First-principles data

(100) WVTi surface (space group P4/nmm, No. 129), 10.8 Å film | HSE06 (remark: doubtful: it includes the strain energy of another functional's geometry) | surface energy per unit area: 2.61 J m-2
(101) HgLiNaO2 surface (space group Cccm, No. 66) | r2SCAN | surface energy per unit area: 0.29 J m-2
(11-20) Co3Ta2Si surface (space group P6_3/mmc, No. 194) | r2SCAN | surface energy per unit area: 2.77 J m-2
(111) Ta3BiO9 surface (space group Pc, No. 7) | r2SCAN | surface energy per unit area: 0.95 J m-2
(001) Ta2Pb2O7 surface (space group Ima2, No. 46) | r2SCAN | surface energy per unit area: 0.96 J m-2
(20-1) InAu5Cu surface (space group P2_1/m, No. 11) | r2SCAN | surface energy per unit area: 0.82 J m-2
(10-13) Y6Ca2SbSe7 surface (space group P6_3/mmc, No. 194) | r2SCAN | surface energy per unit area: 0.98 J m-2
(31-3) ordered Cd0.5Zn0.5GeAs0.5P1.5 surface (space group P1, No. 1) | r2SCAN | surface energy per unit area: 0.77 J m-2
(110) Pt4B3 surface (space group C2/c, No. 15), B-terminated, with Pt and Pt beneath | r2SCAN | surface energy per unit area: 1.47 J m-2
(101) InMgBr3 surface (space group Pnma, No. 62), In-terminated, with Br, In, 2 Br and Mg beneath | r2SCAN+rVV10 | surface energy per unit area: 0.24 J m-2
YAgOSe (space group R-3m), (11-20) surface, 9.9 Å film | r2SCAN | surface energy per unit area: 0.59 J m-2
BiF3 (space group Pnma), (011) surface | r2SCAN | surface energy per unit area: 0.42 J m-2
Sc2InGe2 (space group P4/mbm), (310) surface | r2SCAN | surface energy per unit area: 0.80 J m-2
(131) Ti4ScN6 surface (space group C2/m, No. 12) | r2SCAN | surface energy per unit area: 1.31 J m-2
(10-11) MgB9N surface (space group R-3m, No. 166), terminated by 3 B, with B beneath | r2SCAN | surface energy per unit area: 2.78 J m-2
(021) Mo15N16 surface (space group Cm, No. 8) | r2SCAN | surface energy per unit area: 2.42 J m-2